- Pnnm RuSb2(110) on F-43m ScNiBi(110): r²SCAN+rVV10 interface separation energy 1.69 J/m2, shortest nearest-neighbor distance across the interface 2.40 angstrom, interfacial dipole 0.41 eV
- MoAl5/AlGaN2(0001) Schottky junction: r²SCAN with HSE06 band edges (remark: this method failed its lab check) n-type barrier height 1.01 eV, p-type barrier height 3.17 eV
- GeP2Se6 (R3, rhombohedral), 300 K: r²SCAN+rVV10 median phonon group velocity (heat-carrying modes, κ_max direction) 1.8 km s⁻¹, median phonon scattering time for heat-carrying modes in the direction of best heat conduction 18 ps
- Ga4P2AsSb (P-42m): MS2 average volume per atom 23.1 Å³/atom
- half-Heusler LiZnSb, conduction electrons: r²SCAN+SOC (remark: The undoped crystal's own electrons and holes change the coefficient by 10 μV/K or more up to 10¹⁸ per cm³ at 900 K, and the second set's often at heavier doping and lower temperature too. Those values hang on the gap, and on giving electrons and holes the same relaxation time. r2SCAN usually makes a gap too narrow. HSE06 gives these bands a gap of 1.17 eV) absolute Seebeck coefficient S(T = 600 K) at doping level N = 1e+18 cm⁻³ -664 μV K⁻¹, absolute Seebeck coefficient S(T = 600 K) at doping level N = 1e+19 cm⁻³ -466 μV K⁻¹, absolute Seebeck coefficient S(T = 600 K) at doping level N = 1e+20 cm⁻³ -275 μV K⁻¹, absolute Seebeck coefficient S(T = 600 K) at doping level N = 1e+21 cm⁻³ -124 μV K⁻¹
- Cd3Mg2S3Te2 (I-4m2, tetragonal): PBEsol me* 0.14 m0
- Sc4Ir2PdZn (R-3m, rhombohedral): r²SCAN reflectivity at 450 nm 33 %, reflectivity at 550 nm 40 %, reflectivity at 633 nm 49 %, reflectivity at 650 nm 50 %
- Fe2InSi (P4/mmm): MACE-MPA-0 (machine-learned potential) enthalpy of formation -0.05 eV/atom
- ReP3 (Pnma, orthorhombic), holes in the valence band: r²SCAN+SOC (remark: The undoped crystal's own electrons and holes change the coefficient by 10 μV/K or more up to 10¹⁸ per cm³ at 300 K, up to 10²⁰ at 600 K and up to 10²⁰ at 900 K, and the second set's often at heavier doping and lower temperature too. Those values, of which some even have their sign reversed, hang on the gap, and on giving electrons and holes the same relaxation time. r2SCAN usually makes a gap too narrow) (PF/τ)_max (300 K) 3.3 ×10¹⁰ W/(m K² s), (PF/τ)_max (600 K) 11 ×10¹⁰ W/(m K² s), (PF/τ)_max (900 K) 22 ×10¹⁰ W/(m K² s)
- amorphous C:H (25 at.% H, mass density 1.807 g cm⁻³): r²SCAN+rVV10 (remark: a learned potential made the glass; this method failed its lab check; its conductivities tend to be low) Allen-Feldman thermal conductivity at 300 K 1.15 W/mK, heat diffusivity at 300 K 0.715 mm²/s
- Ta2Mo3 (I4/mmm), neutral Mo vacancy (8-fold site), 25-atom cell: r²SCAN average DOS within approximately ±0.4 eV of the Fermi level 0.570 states/eV per atom
- palladium(111)/single-layer tin disulfide: r²SCAN+rVV10 unrelaxed W_sep 1.92 J/m2, sheet-to-surface distance 2.00 angstrom, WF of the contact 5.32 eV, change in E_vac after adding the 2D layer -0.0230 eV
- Mn2CrTeS2(011) surface (Ibam, orthorhombic): r²SCAN valence band maximum below the vacuum level 5.20 eV
- LaYCo10 (Pmmm, orthorhombic): r²SCAN Co 3d PDOS per atom integrated over occupied states 7.7, cobalt 3d band centre (filled states only, Fermi level at zero) -2.74 eV
- CsBaHgBi (F-43m, cubic): WC calculated minimum direct band gap 0.891 eV
- CdGeAl2O5 (P3m1, trigonal): rev-vdW-DF2 enthalpy of formation -2.03 eV/atom